First-principles data

At the r²SCAN level, HgPdIr2O6 (Cmmm, No. 65) shows a Fermi-level DOS including spin-orbit effects of 0.30 per eV per atom.